| compound | space group | case | method | remark | result |
|---|---|---|---|---|---|
| BaMn$_{3}$Se$_{4}$ | Cm | - | DFT (r2SCAN) | - | largest atomic moment 4.25 μB; magnetisation 0.00 T; lead of parallel spins over the best other order -130 meV per magnetic atom |
| chalcopyrite BeSiN2 | I-42d | interstitial Be, in the growth that favours it most | r2SCAN with HSE06 band edges | further charges may be stable | formation energy with Fermi level in mid gap 1.44 eV |
| Y$_{4}$In | I4/m | - | DFT (r2SCAN) | - | magnetisation 0.14 T; spin polarisation at Fermi level 18 % |
| Ni$_{3}$Zn$_{2}$As | R$\bar{3}$m | - | DFT (r2SCAN) | - | electrons per atom (filled shells, As 4p) 4.0; band centre from the Fermi level (filled shells, As 4p) -5.74 eV |
| Au2Sn | Pnma | - | DFT (r2SCAN) | - | unscreened plasma energy of free electrons 6.29 eV; least unscreened plasma energy over polarisations 6.04 eV; lowest plasmon 10.59 eV; plasmonic quality −ε1/ε2 at 633 nm 1.0; sunlight absorbed by an opaque piece 22 %; daylight through a 10 nm film 17 % |
| SrSc4S6 | Cmcm | - | DFT (r2SCAN) | metallic, and in good metals electrons carry most of the heat | bulk over shear modulus 1.68; longitudinal sound speed 6.45 km/s; transverse sound speed 3.72 km/s; mean sound speed 4.13 km/s; Debye temperature 451 K; minimum lattice thermal conductivity 1.0 W/(m K) |
| Sr$_{2}$ScPd$_{3}$As$_{4}$ | P$\bar{4}$m2 | - | DFT (r2SCAN) | - | reflectance (450 nm) 37 %; reflectance (550 nm) 34 %; reflectance (633 nm) 34 %; reflectance (650 nm) 34 % |
| La$_{2}$ScAg$_{3}$ | P4/mmm | - | WC | - | volume 23.7 Å³/atom |
| HgIn2O4 | Fd-3m | - | DFT (PBEsol) | - | shear modulus (Hill average) 38.74 GPa; Young's modulus (Hill average) 106.2 GPa; elastic constant C11 168.9 GPa; elastic constant C12 120.8 GPa; elastic constant C44 53.37 GPa |
| PrTbNBr$_{3}$ | C2/m | - | r2SCAN+rVV10 shifted to the HSE06 gap | 4f levels left out | onset of direct absorption at 1 per μm 3.41 eV; calculated onset above band gap 0.68 eV; onset of direct absorption at 10 per μm 4.10 eV; direct absorption at 589 nm 0.00 per μm; efficiency of an ideal solar cell 0.5 μm thick by direct absorption 1.2 % |
| Y$_{2}$Rh$_{5}$Zn$_{2}$Ga | P4/mbm | - | DFT (r2SCAN) | - | interband ε2 (3 eV) 11; interband ε2 (5 eV) 9.1 |
| YbMgPd | Pnma | - | DFT (r2SCAN) | - | formation energy -0.67 eV/atom |